Calculated properties

Within DFT (PBEsol), LaLuTa2O8 (lanthanum lutetium tantalum oxide) [C2] is found to have an E_f of -3.27 eV/atom.
TiN(001) on SiC(11−20) (4H structure) was studied in r2SCAN+rVV10 (remark: this method failed its lab check), where its reversible work per unit area to separate the interface into two free surfaces equals 1.99 J m-2, its work of adhesion (capped at twice the metal surface energy) equals 1.99 J m-2 and its Young contact angle θY equals 83 degrees.
Within r2SCAN meta-GGA, intermetallic Nb5Mo4Mn [P4/mmm] (remark: metallic, and in good metals electrons carry most of the heat) is found to have a B/G ratio of 2.81, a longitudinal sound velocity of 5.56 km/s, a sound velocity vT (shear mode) of 2.73 km/s, an average acoustic velocity of 3.07 km/s, a ΘD of 359 K and a minimal lattice thermal conductivity (k_min) of 0.95 W m⁻¹ K⁻¹.
Within Boltzmann equation in PET-MAD, on a structure that the potential relaxed and DFT didn't, BaSr2HgHf2Zr2O12 [C2] (temperature: 300) is found to have an orientationally averaged κph at T = 300 K from the BTE with MLIP force constants of 1.75 W m⁻¹ K⁻¹, a lattice contribution to the thermal conductivity at 300 K, maximum over all directions (Boltzmann transport, machine-learnt potential) of 1.84 W m⁻¹ K⁻¹, a lattice contribution to the thermal conductivity at 300 K, minimized over direction (Boltzmann equation, ML interatomic potential) of 1.65 W m⁻¹ K⁻¹, a ratio of largest to smallest principal lattice thermal conductivity at 300 K from the phonon Boltzmann equation with a machine-learnt potential of 1.11, an average lattice thermal conductivity without isotope scattering at 300 K from the Boltzmann transport equation with a machine-learned interatomic potential of 1.76 W m⁻¹ K⁻¹ and a mean relative phonon linewidth at 300 K (BTE, machine-learning potential) of 5.18 %.